Simulation summary

DFT (PBEsol) run on orthorhombic TiCo2Al (Imm2) finished: unit cell volume = 96.60 Å³, number of atoms in the cell = 8
r2SCAN+rVV10 run on triclinic C7H16F3NO3S (P-1) finished: volume of the conventional unit cell = 572.3 Å³, number of formula units Z = 2, volume per atom = 9.230 Å³
r2SCAN meta-GGA run on orthorhombic ScCoH4 (Cmcm) finished: unit cell volume = 171.1 Å³, number of formula units Z = 4
WC run on tetragonal Ru2Rh (I4/mmm) finished: volume of the unit cell = 81.36 Å³, number of formula units Z = 2